DFT results

1. Ba2BN2F [Pnma, no. 62], mobile holes (h⁺): HSE06+SOC maximum PF/τ at 300 K with a Seebeck coefficient of at least 100 μV/K in magnitude 8.7 ×10¹⁰ W/(m K² s)
2. FeAu5 [C2/m, no. 12]: r2SCAN V/N 16.9 Å³ per atom
3. Fm-3m LaBi(100) on P63mc CdS(10-10): r²SCAN+rVV10 shortest nearest-neighbor distance across the interface 2.88 Å, interfacial dipole -0.870 eV
4. ErNiSb (110) [F-43m] on CuGaSe2 (110) [I-42d]: r²SCAN+rVV10 ideal work of separation (W_sep) 1.36 J/m^2, shortest nearest-neighbor distance across the interface 2.27 Å, interfacial dipole -1.08 eV
5. Ga2Se2S [Imm2, no. 44], at 300 K: r²SCAN+rVV10 median mean free path of heat-carrying phonons 63 nm, median speed of heat-carrying phonons 2.0 km/s, median relaxation time τ of the heat carriers 27 ps
6. Mn6AlGe [P4/mmm, no. 123]: r2SCAN formation energy from the elements -0.14 eV atom⁻¹
7. Na2Mo2O7 [C2/m]: HSE06 computed electronic band gap 5.29 eV
8. PdRh3Te8 [C2/m, no. 12]: r²SCAN+rVV10 mean Bader charge on palladium atoms -0.19 e, mean Bader charge on rhodium atoms -0.21 e, mean Bader charge on tellurium atoms 0.10 e
9. Mg2SiO4 [Cmc21], Mg on Si's site: r²SCAN with HSE06 band edges (remark: further charges may be stable) unpaired electron number in the q = -1 state 1, unpaired electron number in the q = -2 state 0.00
10. Sc2RhCuAl4 [Amm2, no. 38]: r2SCAN elastic modulus c44 56.0 GPa, elastic modulus c55 75.3 GPa, elastic modulus c66 106 GPa
11. AcSAt [R-3m, no. 166]: r²SCAN+rVV10 shifted to the HSE06 gap long-wavelength limit of the optical refractive index n_∞ 2.21, electronic part of the relative permittivity (ε_el) 4.86, n(589 nm) 2.30, zero-frequency electronic birefringence Δn(0) 0.021, birefringence at 589 nm 0.025, Abbe coefficient 18
12. gadolinium disilicate [C2/m, no. 12]: r²SCAN, with HSE06's ε∞ maximum zone-center phonon frequency with LO-TO splitting 1129 cm-1